First-principles data

## TiWP2 (space group Imm2, orthorhombic)
DFT (PBE) results
cell volume (Z = 2): 118.5 Å³

## MnB2 (manganese diboride) (space group P6/mmm, hexagonal)
SevenNet-l3i5 (machine-learned potential) results
volume of the conventional unit cell (Z = 1): 22.48 Å³

## ScHf4N5 (space group I4/m, tetragonal)
SevenNet-l3i5 (machine-learned potential) results
cell volume (Z = 2): 232.7 Å³
volume per atom: 11.63 Å³

## CsKPdGe2 (space group P-6m2, hexagonal)
MS2 results
volume of the conventional unit cell: 212.4 Å³
number of formula units Z: 1
volume per atom: 42.48 Å³